First-principles data

## YAuGe [P63mc]
SevenNet-0 (machine-learned potential) results
unit cell volume: 128.2 Å³
number of formula units Z: 2
volume per atom: 21.37 Å³

## Pu$_3$YNa$_4$S$_8$ [#166]
DFT (r2SCAN) results
unit cell volume (hexagonal axes, Z = 3): 1130 Å³

## Sn$_2$HfO$_6$ [#136]
DFT (r2SCAN) results
unit cell volume: 221.0 Å³
number of atoms in the cell: 18

## VNbC [#11]
DFT-LDA results
unit cell volume: 72.00 Å³
number of formula units Z: 2

## Th2SeS5 [Pm]
rVV10 results
unit cell volume: 214.8 Å³
number of atoms in the cell: 8

## Sn$_5$Ga$_2$Ti$_4$Ge [#8]
MACE-MPA-0 (machine-learned potential) results
unit cell volume: 454.3 Å³
number of formula units Z: 2

## WMoSe4 [Pmmn]
MACE-MPA-0+D3(BJ) (machine-learned potential) results
unit cell volume: 247.4 Å³
number of atoms in the cell: 12

## reidite (ZrSiO4) [I41/a]
rigid-ion Morse (force field) results
unit cell volume (Z = 4): 238.5 Å³

## Ga5AlSb5As [P3m1]
MS0 results
unit cell volume: 332.1 Å³
number of formula units Z: 1
volume per atom: 27.67 Å³

## Ca2Ni6As5 [C2/m]
DFT (r2SCAN) results
unit cell volume: 399.9 Å³
number of atoms in the cell: 26

## CdSc2S4 [Fd-3m]
DFT (PBE) results
unit cell volume (Z = 8): 1267 Å³
volume per atom: 22.63 Å³

## Sn$_2$PbSe$_2$Te [#156]
PET-OMAD-S (machine-learned potential) results
unit cell volume: 171.2 Å³
number of formula units Z: 1
volume per atom: 28.53 Å³